Calculated properties

We ran r²SCAN on Ta5NbC6 (space group C2/m) and found that its mean imaginary relative permittivity ε″ due to interband transitions in the 800–2500 nm range is 17.4, its mean absorption cross section per unit volume of a small sphere in water at wavelengths from 700 to 1350 nm is 3.6 μm² per μm³ and its mean absorption cross section per unit volume of a small sphere in water at wavelengths from 400 to 700 nm is 27.8 μm² per μm³.
We ran r²SCAN on Zr5S7 (space group P-1) and found that its mean imaginary relative permittivity ε″ due to interband transitions in the 800–2500 nm range is 36.1, its mean absorption cross section per unit volume of a small sphere in water at wavelengths from 700 to 1350 nm is 6.0 μm² per μm³ and its mean absorption cross section per unit volume of a small sphere in water at wavelengths from 400 to 700 nm is 33.5 μm² per μm³.